[r²SCAN] K₃AgZn₂F₉ (space group No. 164): average net Bader charge per K atom = 0.90 e, average net Bader charge per Ag atom = 1.19 e, average net Bader charge per Zn atom = 1.54 e, average net Bader charge per F atom = -0.78 e
[r²SCAN] BaRh2P2 (space group I4/mmm): average net Bader charge per Ba atom = 1.30 e, average net Bader charge per Rh atom = -0.18 e, average net Bader charge per P atom = -0.47 e
[r²SCAN] YSc3Ru2 (space group P4/mmm): average net Bader charge per Y atom = -0.17 e, average net Bader charge per Sc atom = 1.36 e, average net Bader charge per Ru atom = -1.95 e
[r²SCAN] YIrPdSi₂ (space group No. 119): average net Bader charge per Y atom = 1.78 e, average net Bader charge per Ir atom = -1.60 e, average net Bader charge per Pd atom = -0.79 e, average net Bader charge per Si atom = 0.31 e
[r²SCAN] Pu₂N₂Te (space group No. 139): average net Bader charge per Pu atom = 1.93 e, average net Bader charge per N atom = -1.42 e, average net Bader charge per Te atom = -1.02 e
[r²SCAN] B2 NaH: average net Bader charge per Na atom = 0.84 e, average net Bader charge per H atom = -0.84 e
[r²SCAN] VAu₅ (space group No. 65): average net Bader charge per V atom = 1.27 e, average net Bader charge per Au atom = -0.25 e
[r²SCAN] Sc₃Ni₂Ag (space group No. 123): average net Bader charge per Sc atom = 1.49 e, average net Bader charge per Ni atom = -1.61 e, average net Bader charge per Ag atom = -1.25 e
[r2SCAN+rVV10] Sr₂Ni₂Cu (space group No. 166): average net Bader charge per Sr atom = 0.84 e, average net Bader charge per Ni atom = -0.62 e, average net Bader charge per Cu atom = -0.44 e
[r2SCAN+U] Sr₂CoMoO₆ (space group No. 12): average net Bader charge per Sr atom = 1.64 e, average net Bader charge per Co atom = 1.45 e, average net Bader charge per Mo atom = 2.88 e, average net Bader charge per O atom = -1.27 e
[r²SCAN] beta-Li3N (space group P63/mmc): average net Bader charge per Li atom = 0.84 e, average net Bader charge per N atom = -2.51 e
[r²SCAN] BiCd2HfO6 (space group R3): average net Bader charge per Bi atom = 2.22 e, average net Bader charge per Cd atom = 1.31 e, average net Bader charge per Hf atom = 2.71 e, average net Bader charge per O atom = -1.26 e